DFT results

LiZn (#141)
functional: MACE-MPA-0 (machine-learned potential)
volume of the conventional unit cell (8 atoms): 117.3 Å³

LaIrSbO6 (P-31m)
functional: DFT (PBEsol)
volume of the conventional unit cell (18 atoms): 251.0 Å³
volume per atom: 13.95 Å³

In2GaN2As (#156)
functional: PET-OMat-S (machine-learned potential)
volume of the conventional unit cell: 110.4 Å³
number of formula units Z: 1

TaIr3 (P63/mmc)
functional: r²SCAN+rVV10
volume of the conventional unit cell (Z = 2): 117.5 Å³
volume per atom: 14.68 Å³

SnTi2MoS8 (#156)
functional: optB88-vdW
volume of the conventional unit cell (Z = 1): 241.6 Å³

Ni2CoTeO6 (R3)
functional: r2SCAN meta-GGA
volume of the conventional unit cell (hexagonal axes): 313.8 Å³
number of atoms in the cell: 30

Pb2MgZnS4 (#47)
functional: SevenNet-0 (machine-learned potential)
volume of the conventional unit cell: 183.1 Å³
number of formula units Z: 1

MgTi2C (#160)
functional: r²SCAN+rVV10
volume of the conventional unit cell (hexagonal axes, Z = 3): 184.4 Å³

Au2GeSTe2 (P3m1)
functional: PET-OMat-S (machine-learned potential)
volume of the conventional unit cell: 136.7 Å³
number of formula units Z: 1

ZrPt8 (#139)
functional: r²SCAN+SOC
volume of the conventional unit cell: 282.8 Å³
number of formula units Z: 2

CuScSn2O6 (#38)
functional: r2SCAN meta-GGA
volume of the conventional unit cell (Z = 2): 261.4 Å³
volume per atom: 13.07 Å³

GaSbBr (#164)
functional: PBE+D3(BJ)
volume of the conventional unit cell (6 atoms): 157.7 Å³
volume per atom: 26.29 Å³